Calculations on cubic Ge7C (P-43m) with DFT (PBEsol) yield a conventional cell volume (Z = 1) of 157.5 Å³ and a volume per atom of 19.69 Å³.

Calculations on rhombohedral Ge5SSe2Te2 (R3m) with DFT (PBEsol) yield a unit cell volume (hexagonal axes) of 678.3 Å³, a number of formula units Z of 3 and a volume per atom of 22.61 Å³.

With r2SCAN meta-GGA, we obtain for rhombohedral Li12Al13O26 (R-3) a unit-cell volume (hexagonal axes, Z = 3) of 1250 Å³.

Calculations on low-cristobalite AlPO4 with r2SCAN meta-GGA yield a unit-cell volume (24 atoms) of 351.6 Å³.

Calculations on orthorhombic WMo (Pmmm) with MACE-MPA-0 (machine-learned potential) yield a unit-cell volume of 126.8 Å³ and a number of formula units Z of 4.

With SevenNet-l3i5 (machine-learned potential), we obtain for monoclinic Mn3Mg3Se2Te4 (Cm) a unit cell volume (Z = 2) of 738.4 Å³.

Calculations on orthorhombic In2Ga3N2As3 (Imm2) with r2SCAN+D3(BJ) yield a cell volume (Z = 2) of 385.5 Å³ and a volume per atom of 19.27 Å³.

With SevenNet-0 (machine-learned potential), we obtain for C15 NbCo2 (Fd-3m) a unit-cell volume (24 atoms) of 307.8 Å³ and a volume per atom of 12.82 Å³.